DFT results

Q: What does r2SCAN meta-GGA give for the Bi 4f core level of Bi6RuO12 (P-1) (reference: bismuth, in space group 166)?
A: The binding energy relative to the Fermi level is 157.21 eV, the core-level ΔE<sub>b</sub> is 0.21 eV, the initial-state BE shift is -0.54 eV and the final-state contribution to the CLS is 0.74 eV.

Q: What does r2SCAN meta-GGA give for the Ge 3d core level of Sc5Ge4 (Pnma) (reference: germanium, in space group 227)?
A: The binding energy relative to the Fermi level is 27.96 eV, the core-level ΔE<sub>b</sub> is -1.40 eV, the initial-state BE shift is -1.14 eV and the final-state contribution to the CLS is -0.26 eV.

Task: estimate the r2SCAN meta-GGA result for the Co 2p level in CoRu<sub>3</sub> (P-6m2) (reference: CoTe2, in space group 164).
Answer: binding energy relative to the Fermi level 778.29 eV, core-level ΔE<sub>b</sub> 0.23 eV, initial-state BE shift 0.86 eV and final-state contribution to the CLS -0.63 eV

Task: estimate the r2SCAN meta-GGA result for the S 2p level in ordered HgTe<sub>0.25</sub>Se<sub>0.5</sub>S<sub>0.25</sub> (I-42m) (reference: 2H-TaS2, in space group 194).
Answer: binding energy relative to the Fermi level 161.06 eV, core-level ΔE<sub>b</sub> 0.25 eV, initial-state BE shift 0.53 eV and final-state contribution to the CLS -0.27 eV

Q: What does r2SCAN meta-GGA give for the Hf 4f level in ordered Hf<sub>0.25</sub>Ti<sub>0.75</sub>N (Pm-3m) (reference: hafnium, in space group 194)?
A: The binding energy relative to the Fermi level is 14.61 eV, the core-level ΔE<sub>b</sub> is 0.41 eV, the initial-state BE shift is -0.07 eV and the final-state contribution to the CLS is 0.48 eV.